First-principles data

Compound  Symmetry  Theory  Result
Hf2ZrIr3  Cmmm  r2SCAN meta-GGA  Drude plasma frequency 5.64 eV; root-mean-square Fermi velocity 5.79 ×10⁵ m/s; figure of merit ρ0λ 9.59 ×10⁻¹⁶ Ω m²; min. plasma freq. 5.06 eV; ωp,max 6.42 eV; ρ × λ (best axis) 7.25 ×10⁻¹⁶ Ω m²
HfZr3C2  Imm2  r2SCAN meta-GGA  V/N 17.2 Å3/atom